crystal  space group  system  functional  Sommerfeld coefficient γ [mJ/(mol K²)]
2H-vanadium diselenide (VSe2)  P63/mmc  two-dimensional structure, 2L  PBEsol+DMFT  16.809
RhFeS4  P21/c  (010) surface, film 11.0 angstroms in thickness  PBEsol+DMFT  19.446
Rh8V  -  thin (100)-oriented layer, film thickness ~8 Å, {110}-oriented with respect to the parent cubic axes  PBEsol+DMFT  24.021
Sn2Cu3Ni6Sb  P-3m1  -  PBEsol+DMFT  17.02
MoNbB2  Amm2  -  PBEsol+DMFT  4.256
Ni5CuSb2  I4/mmm  -  PBEsol+DMFT  28.976
AgPdNi3  C2/c  -  PBEsol+DMFT  132.50
Zr2Co2Al  P4/mbm  (100) surface, 3.4 Å film  PBEsol+DMFT  5.225
Y3CoGaS7  P63  -  PBEsol+DMFT  36.89
marcasite-type NiSe2  Pnnm  (001) surface, 5.4 Å film  PBEsol+DMFT  6.327
Pb2VO4  I4/mmm  -  PBEsol+DMFT  35.721
Ni3Ir2  R-3m  -  PBEsol+DMFT  26.205
Zr2NbAg  P4/mmm  -  PBEsol+DMFT  11.432
Ti3AsO2  P-3m1  -  PBEsol+DMFT  19.110
MoIrO5  Amm2  under 8 GPa  PBEsol+DMFT  4.256
barium vanadium sulfide (BaVS3)  -  thin (110)-oriented layer, around 11 angstroms thick, outermost sulfur swapped out for selenium  PBEsol+DMFT  25.115